Calculated properties

Calculations on an O–Si defect pair (O_N–Si_N) in beta-Si3N4 with HSE06 (remark: some electrons of O_N–Si_N(-4) may be the host's own; O_N–Si_N(-4) may not be converged; the host may rearrange around O_N(-3); some electrons of O_N(-3) may be the host's own) yield an E_b (O_N^3- + Si_N^- ⇌ (O_N–Si_N)^4-, positive if bound) of 0.10 eV.